Calculated properties

At the PET-OMAD-S+D3(BJ) (machine-learned potential) level, In4Se3S in P3m1 shows a cell volume of 214.2 Å³ and a number of formula units Z of 1.

At the r2SCAN+U level, V6(PO4)4(OH)3F in P1 shows a cell volume of 358.4 Å³, a number of atoms in the cell of 33 and a volume per atom of 10.86 Å³.

At the DFT-PBEsol level, ilmenite-type NiTiO₃ shows a cell volume (hexagonal axes, 30 atoms) of 294.1 Å³.

At the r2SCAN+U level, LiFeF₄ in I-4 shows a cell volume of 290.2 Å³ and a number of formula units Z of 2.

According to PET-OMAD-S+D3(BJ) (machine-learned potential), SbSeCl in P3m1 has a cell volume of 77.88 Å³ and a number of atoms in the cell of 3.

According to r2SCAN+rVV10, Fr₂CsYBr₆ in I4/m has a cell volume (20 atoms) of 870.6 Å³ and a volume per atom of 43.53 Å³.

According to PET-OMat-S (machine-learned potential), PbTi2SnO6 in P4/mmm has a cell volume (10 atoms) of 124.2 Å³.

At the DFT (r2SCAN) level, ZrWGe₂ in P-6m2 shows a cell volume of 74.01 Å³ and a number of formula units Z of 1.